DFT results

We ran PET-OMAD-S (machine-learned potential) on D03 Mg3Y and found that its frequency of the lowest Γ-point optical mode (negative values denote imaginary frequencies) is 171.5 1/cm, its isotropically averaged linear thermal expansion coefficient (TEC) at 300 K is 20.96 ppm/°C, its Grüneisen parameter at 300 K is 1.494, its constant-pressure heat capacity at 300 K is 96.56 J/(mol K) and its entropy S at T = 298.15 K is 133.92 J/(mol K).